BaIn2GaSn (Imm2)
functional: r2SCAN
interband ε2 (3 eV): 16
interband ε2 (5 eV): 4.6